First-principles data

* AgAuNiSb (space group P3m1): PET-OMat-S (machine-learned potential) conventional cell volume 74.28 Å³, number of formula units Z 1